DFT (r2SCAN) run on Ba3Pt8Zn (R3m) finished: plasma energy ħω_p = 3.59 eV, vF,rms = 5.52 ×10⁵ m/s, bulk resistivity × electron mean free path = 21.8 ×10⁻¹⁶ Ω m², smallest principal plasma frequency = 3.50 eV, largest principal plasma frequency = 3.63 eV, product of bulk resistivity and mean free path (ρ0λ) along the optimal axis = 21.2 ×10⁻¹⁶ Ω m²
r2SCAN+rVV10 run on (102) Be₃ZnTe₄ surface (I-42m) finished: surface formation energy = 0.53 J/m2